Computed values

Compound  Symmetry  Case  Method  Remark  Result
Gd1 Li1 O2  Pnma  -  r2SCAN and HSE06  -  electronic permittivity 3.52; ionic permittivity 12.4; refractive index 1.87; birefringence 0.112; reflectance below the gap 0.093; electronic polarisability 5.63 Å³ per formula unit
Mo1 Ru1 Ta1 V1  P4mm  -  DFT (PBEsol)  -  elastic Debye temperature 406.8 K
I4 In2 Sr1  C2/m  at 1 GPa  DFT (PBEsol)  without LO-TO splitting  highest zone-center phonon 138 cm⁻¹
HfFeCo2  R-3m  -  r2SCAN meta-GGA  -  sizes of spin moments (with spin-orbit coupling, Hf) 0.38 μB; sizes of spin moments (with spin-orbit coupling, Co) 1.50 μB; net spin moment (with spin-orbit coupling) 4.60 μB per formula unit
C<sub>16</sub>H<sub>13</sub>FO<sub>3</sub>S  P-1  -  r2SCAN + SOC  -  valence spin splitting 0.00 meV; valence spin splitting coefficient α 0.00 eV Å; conduction spin splitting 0.00 meV; conduction spin splitting coefficient α 0.00 eV Å
Cd1 Li1 Pa1 S4  Imma  -  HSE06 hybrid DFT  -  calculated band gap 2.42 eV
Cl1 H1 S1 Sr1  P6<sub>3</sub>mc  -  DFT (PBEsol)  -  volume 26.3 Å³ per atom
SrPt4P6  C2/c  -  r2SCAN + SOC  The undoped crystal's own electrons and holes change the coefficient by 10 μV/K or more up to 10¹⁸ per cm³ at 600 K and up to 10¹⁹ at 900 K, and the second set's often at heavier doping and lower temperature too. Those values, of which some even have their sign reversed, hang on the gap, and on giving electrons and holes the same relaxation time. r2SCAN usually makes a gap too narrow. HSE06 gives these bands a gap of 0.84 eV  undoped Seebeck coefficient (third, 300 K) 81 μV/K; undoped Seebeck coefficient (third, 600 K) 30 μV/K; undoped Seebeck coefficient (third, 900 K) -10 μV/K
Cs2RbPtO2  Pnnm  -  r2SCAN+rVV10  -  electron mass (along a) 6.4 m_e; electron mass (along c) 9.0 m_e
Au1 Cu1 In1 Ti1  F-43m  -  r2SCAN meta-GGA  -  mean Bader basin volume (Ti) 11.0 Å³; mean Bader basin volume (Cu) 15.6 Å³; mean Bader basin volume (Au) 22.8 Å³; mean Bader basin volume (In) 17.1 Å³
RhGa3  P42/mnm  (100) surface, 16.2 Å film  N12  -  work function 4.21 eV
ordered Mg<sub>0.25</sub>Zn<sub>0.75</sub>O  Pmn2<sub>1</sub>  at 600 kelvin  r2SCAN meta-GGA  -  cubic forces at classical thermal displacements percent of harmonic 29; four phonon percent of heat carrying phonons scattering 16; tunnelling percent of conductivity 4
Ir4 La3 Zn4  Immm  -  r2SCAN meta-GGA  -  unscreened plasma energy of free electrons 3.11 eV; least unscreened plasma energy over polarisations 2.39 eV; lowest plasmon 13.29 eV; sunlight absorbed by an opaque piece 39 %; daylight through a 10 nm film 16 %; width of hyperbolic range 0.00 eV
SrZrO3/Sr0.5Ca0.5Zr0.5Hf0.5O3 on SrZrO3(001)  -  -  a dielectric-dependent hybrid + SOC  -  hole barrier from the first layer into the second -0.038 eV; calculated first layer's gap 5.925 eV; calculated second layer's gap 6.181 eV
B1 Ga1 Mo2  P6<sub>3</sub>/mmc  -  r2SCAN meta-GGA  -  density 8.36 g/cm³; cohesive energy 5.33 eV/atom; states at Fermi level 0.483 per eV per atom
B2 Ca1 Pt6  P6/mmm  at 1.5 GPa  r2SCAN meta-GGA  -  density of states within about 0.2 eV of the Fermi level 0.283 states/eV per atom